DFT results

compound; functional; remark; electrical resistivity at 300 K from the Kubo-Greenwood formula [uOhm cm]
Ta-Si metallic glass (20 at.% Si, balance Ta); r2SCAN; a learned potential made the glass; 175
amorphous B32Ti30Ta23W15; r2SCAN; a learned potential made the glass; 195
Ti₀.₅₃Si₀.₃₂Cu₀.₁₅ metallic glass; r2SCAN; a learned potential made the glass; 217